Simulation summary

crystal & space group & system & functional & volume [Å³ per atom] \\
\hline
SiGe4C & P3m1 & pressure: 1.5 GPa & DFT (PBEsol) & 18.3 \\